NiAs-type SnCu was studied in MACE-MPA-0 (machine-learned potential), where its unit cell volume (Z = 2) equals 77.47 Å³.
orthorhombic La<sub>2</sub>ZrS<sub>5</sub> in Pnma, orthorhombic was studied in r²SCAN, where its unit cell volume (32 atoms) equals 710.1 Å³.
rhombohedral BaLaRu<sub>2</sub>O<sub>6</sub> in R32, rhombohedral was studied in r²SCAN, where its unit cell volume (hexagonal axes, 30 atoms) equals 380.7 Å³ and its volume per atom equals 12.69 Å³.
cubic Ge<sub>15</sub>P<sub>8</sub>Te<sub>3</sub>Br in Pm-3n, cubic was studied in r2SCAN+rVV10, where its unit cell volume (Z = 2) equals 1113 Å³.
Within EAM (force field), Ag in Fm-3m is found to have a unit cell volume of 68.41 Å³ and a number of atoms in the cell of 4.
tetragonal Ag<sub>3</sub>YGa<sub>2</sub>Se<sub>6</sub> in I-4, tetragonal was studied in PBEsol, where its unit cell volume (Z = 4) equals 1241 Å³.
Within MACE-MPA-0 (machine-learned potential), tetragonal HfZr<sub>2</sub>TiS<sub>8</sub> in I-42m, tetragonal is found to have a unit cell volume (24 atoms) of 495.5 Å³ and a volume per atom of 20.65 Å³.
Within r²SCAN, rhombohedral Ca<sub>3</sub>Lu<sub>4</sub>O<sub>9</sub> in R32, rhombohedral is found to have a unit cell volume (hexagonal axes, 48 atoms) of 691.2 Å³ and a volume per atom of 14.40 Å³.
Within r2SCAN+U, Sr4V3TcO12 in Im-3m is found to have a unit cell volume of 464.8 Å³, a number of atoms in the cell of 40 and a volume per atom of 11.62 Å³.
Within r²SCAN, tetragonal CaPtCuSi<sub>2</sub> in I-4m2, tetragonal is found to have a unit cell volume (10 atoms) of 167.3 Å³.
Within r²SCAN, tetragonal Pb<sub>4</sub>Hf<sub>3</sub>O<sub>10</sub> in I4/mmm, tetragonal is found to have a unit cell volume (34 atoms) of 494.9 Å³.
Within r²SCAN, Ba2Pb2Pa2O11 in Amm2 is found to have a unit cell volume (Z = 2) of 621.2 Å³.
NaSb5S8 in P-1 was studied in r2SCAN+rVV10, where its unit cell volume (Z = 2) equals 714.3 Å³.
Within PET-OMAD-S+D3(BJ) (machine-learned potential), tetragonal Cs<sub>2</sub>NaLiSe<sub>2</sub> in P-4m2, tetragonal is found to have a unit cell volume (6 atoms) of 170.7 Å³.
Within PBEsol, orthorhombic TiMo<sub>2</sub>Si<sub>6</sub> in C222, orthorhombic is found to have a unit cell volume (18 atoms) of 242.1 Å³.
hexagonal Ti<sub>2</sub>AgPdGa<sub>2</sub> in P-6m2, hexagonal was studied in SCAN, where its unit cell volume equals 92.65 Å³ and its number of formula units Z equals 1.
trigonal CoMnS<sub>2</sub> in P-3m1, trigonal was studied in r²SCAN, where its unit cell volume equals 63.20 Å³ and its number of atoms in the cell equals 4.
trigonal Ti<sub>3</sub>VC<sub>2</sub>P<sub>2</sub> in P-3m1, trigonal was studied in PBEsol, where its unit cell volume equals 189.2 Å³ and its number of atoms in the cell equals 16.
Within r2SCAN+D3(BJ)-ATM, orthorhombic AuSnInSe<sub>3</sub> in Cmcm, orthorhombic is found to have a unit cell volume of 606.7 Å³, a number of formula units Z of 4 and a volume per atom of 25.28 Å³.
Within BLYP, rhombohedral IrAuF<sub>6</sub> in R-3, rhombohedral is found to have a unit cell volume (hexagonal axes) of 384.6 Å³ and a number of formula units Z of 3.
Within r²SCAN, orthorhombic Ba<sub>2</sub>HfReN<sub>5</sub> in Imma, orthorhombic is found to have a unit cell volume (Z = 4) of 598.3 Å³ and a volume per atom of 16.62 Å³.
TaW2B in Cmcm was studied in r²SCAN, where its unit cell volume (16 atoms) equals 221.3 Å³.
Within PBEsol, Al2Ni3In in R-3m is found to have a unit cell volume (hexagonal axes, 18 atoms) of 249.2 Å³ and a volume per atom of 13.84 Å³.
Within r²SCAN, monoclinic BaBi<sub>2</sub>O<sub>4</sub> in C2/m, monoclinic is found to have a unit cell volume (Z = 2) of 240.9 Å³.
cubic ErMnNi<sub>4</sub> in F-43m, cubic was studied in PBEsol, where its unit cell volume equals 313.4 Å³, its number of formula units Z equals 4 and its volume per atom equals 13.06 Å³.
orthorhombic SbNbSe<sub>4</sub> in Cmmm, orthorhombic was studied in PBEsol, where its unit cell volume (Z = 2) equals 314.6 Å³.
tetragonal La<sub>2</sub>Sc<sub>2</sub>Ge<sub>2</sub>N in I4/mmm, tetragonal was studied in MS-PBEl, where its unit cell volume (Z = 2) equals 312.3 Å³.
Within LDA, orthorhombic Al<sub>5</sub>PBi<sub>2</sub>Sb<sub>2</sub> in Imm2, orthorhombic is found to have a unit cell volume of 547.3 Å³ and a number of formula units Z of 2.
rhombohedral LaInTe<sub>2</sub> in R3m, rhombohedral was studied in vdW-DF, where its unit cell volume (hexagonal axes) equals 497.4 Å³ and its number of formula units Z equals 3.
Within r²SCAN, Sc6MnNi in Fm-3m is found to have a unit cell volume of 672.0 Å³ and a number of atoms in the cell of 32.
orthorhombic Ca<sub>2</sub>CuO<sub>3</sub> in Immm, orthorhombic was studied in HSEsol, where its unit cell volume (Z = 2) equals 144.9 Å³.
Within WC, cubic LaAlO3 in Pm-3m is found to have a unit cell volume of 54.03 Å³, a number of atoms in the cell of 5 and a volume per atom of 10.81 Å³.